Crystal & Space group & System & Method & Result \\
\hline
intermetallic CaLaNiCu & Amm2 & - & r²SCAN & d$_{max}$ from Ni to its first coordination shell 2.525 Å \\
intermetallic Co$_{10}$NiPtAl$_4$ & Imm2 & uniaxial strain ε = -4.5% along [100] & GGA-PBEsol & d$_{max}$ from Ni to its first coordination shell 2.575 Å; mean strain normal to the load axis 1.573 % \\